First-principles data

Formula & Space group & Functional & Result & observed \\
\hline
rock-salt CaSe & Fm-3m & GGA-PBEsol & unit-cell edge length a 5.876 Å; volumetric mass density 3.897 g/cm3; nearest-neighbor distance averaged over all atoms 2.938 Å; mean bond length at the Se site for 6-fold coordination 2.938 Å & a = 5.91 Å (host lattice for dilute Eu2+ doping), density 3.8 g/cm³ (cubic, 298 K) \\
Cu2GeSe4 & I-42m & r²SCAN & V/N 22.6 Å³ per atom & - \\